Simulation summary

We ran HSE06 + spin-orbit coupling on holes in the valence band of monoclinic KSbB$_{2}$O$_{6}$ (space group Cc) and found that its thermopower at 300 K for a doping level of 1e+18 cm⁻³ is 708 μV/K, its thermopower at 300 K for a doping level of 1e+19 cm⁻³ is 510 μV/K, its thermopower at 300 K for a doping level of 1e+20 cm⁻³ is 315 μV/K and its thermopower at 300 K for a doping level of 1e+21 cm⁻³ is 136 μV/K.
When neutral interstitial antimony in hexagonal Gd$_{5}$Sb$_{3}$ (space group P6$_{3}$/mcm) (32-atom cell) is calculated with r2SCAN meta-GGA, the D(E) averaged from about 0.4 eV below to about 0.4 eV above E$_{F}$ is 0.535 states/eV per atom, the near-E$_{F}$ spin polarization is 0.84 % and the largest on-site spin moment is 7.750 Bohr magnetons.
When ZrVNi2Ge4 (space group P4mm) is calculated with HSE06 hybrid DFT, the D(E) averaged from about 0.2 eV below to about 0.2 eV above E$_{F}$ is 0.331 states/eV per atom, the near-E$_{F}$ spin polarization is 14.90 % and the largest on-site spin moment is 1.873 Bohr magnetons.
When tetragonal ScGe$_{2}$NbO$_{8}$ (space group I$\bar{4}$) is calculated with HSE06 hybrid DFT, the V/N is 9.9 Å3/atom.
When bromine on the boron site (site 2 of 3) in tetragonal yttrium tetraboride (space group P4/mbm) (1 in 32) is calculated with r2SCAN meta-GGA, the a is 7.205 Å, the cell length c is 4.089 Å, the doped-site bond distance d$_{avg}$, averaged over the 3 nearest neighbours is 2.088 Å and the relative change in volume per atom is 4.658 %.
We ran r2SCAN meta-GGA on rhombohedral Mg$_{12}$RuIn$_{6}$ (space group R$\bar{3}$) and found that its N_4d(E$_{F}$) of Ru in states/(eV·Ru atom) is 0.93, its N_5s(E$_{F}$) of In in states/(eV·In atom) is 0.087 and its N_5p(E$_{F}$) of In in states/(eV·In atom) is 0.43.
We ran r2SCAN meta-GGA on monoclinic Sr$_{2}$(CN$_{2}$)Cl$_{2}$ (space group C2/m) and found that its modulus of rigidity is 18.9 GPa, its modulus of elasticity in tension is 50.0 GPa, its Poisson's ratio (μ) is 0.32, its ρ is 3.20 g/cm3, its bulk modulus of elasticity is 45.0 GPa and its A$_{U}$ is 0.64.
When the (114) face of tetragonal TiAl$_{2}$ (space group I4$_{1}$/amd) is calculated with r2SCAN meta-GGA, the surface energy σ is 1.80 J m⁻².
We ran r2SCAN with HSE06 band edges on magnesium on the lanthanum site in tetragonal La$_{2}$Ag$_{2}$O$_{2}$TeSe (space group P4mm) (site 1b at 0.5 0.5 0.6) and found that its acceptor ionization energy (0/−) is 0.03 eV and its (0/−) level's depth below the conduction band minimum is 2.02 eV.
When Sr2Ni3N2 (space group Cmce) is calculated with r2SCAN meta-GGA, the V$_{zz}$ at the Sr nucleus is -7.72 ×10²¹ V/m², the EFG asymmetry parameter η at the Sr site is 0.86, the absolute value of the nuclear quadrupole coupling constant of strontium is 57.0 MHz, the maximum strontium nuclear quadrupole resonance (NQR) frequency is 8.90 MHz, the V$_{zz}$ at the N nucleus is 2.03 ×10²¹ V/m² and the EFG asymmetry parameter η at the N site is 0.78.
When the (110) face of tetragonal ZnCoSe$_{2}$ (space group I$\bar{4}$2d) (slab: large) is calculated with the study of adsorption in HSE06+D4 (starting from r2SCAN+rVV10's structures), the ΔE$_{ads}$(CO) at the HSE06-D4 level is -0.91 eV.
When trigonal RaNiOsO$_{6}$ (space group P312) is calculated with r2SCAN+U, the formation energy is -1.64 eV/atom.
We ran r2SCAN+rVV10 on trigonal MgZr$_{2}$N$_{3}$ (space group P$\bar{3}$m1) and found that its ρ is 5.95 g/cm3, its formation energy with respect to competing phases is 38 meV/atom, its cohesive energy (E$_{coh}$) is 6.47 eV/atom and its DOS at E$_{F}$ is 0.18 per eV per atom.
We ran HSE06 + spin-orbit coupling on holes in CaMgSn (space group Pnma) and found that its largest ratio of power factor to scattering time at 300 K is 2.4 ×10¹⁰ W/(m K² s), its largest ratio of power factor to scattering time at 600 K is 9.1 ×10¹⁰ W/(m K² s) and its largest ratio of power factor to scattering time at 900 K is 19 ×10¹⁰ W/(m K² s).
When monoclinic C$_{10}$H$_{14}$N$_{4}$O$_{2}$ (space group Cc) is calculated with r2SCAN + spin-orbit coupling, the r²SCAN bandgap including SOC is 3.74 eV.
We ran HSE06+D3 on monoclinic C$_{6}$HI$_{2}$N$_{3}$O$_{6}$ (space group C2) (at 1.5 GPa) and found that its a is 10.33 Å, its lattice constant b is 8.020 Å, its cell length c is 6.278 Å, its ρ is 3.027 g/cm3, its mean nearest-neighbour distance is 1.344 Å and its mean first-shell distance ⟨R⟩ for the I site is 2.066 Å.